compound  space group  functional  remark  result
BaGdCuSe3  Cmcm  r2SCAN+rVV10  -  total spin moment 0.00 μB/formula unit
Ni3ZnGa3  Ia-3d  r2SCAN meta-GGA  -  magnetic moment 0.00 μB per formula unit
CaSiN2 (calcium silicon nitride)  Pna21  r2SCAN+rVV10  -  net magnetic moment 0.00 μB/formula unit
γ-indium sesquiselenide  -  r2SCAN+rVV10  -  magnetic moment 0.00 μB/formula unit
Sc4CS4  C2/m  r2SCAN meta-GGA  -  total spin moment per formula unit 0.00 μB
K4MoPtF12  R-3m  HSE06 hybrid DFT  another spin order may be lower  net magnetic moment 2.00 μB/formula unit
Ca3AlSb3  Pnma  r2SCAN meta-GGA  -  total magnetic moment per formula unit 0.00 μB
Ga2AlSe3Br2  P-3m1  r2SCAN+D4  -  magnetic moment 0.00 μB/formula unit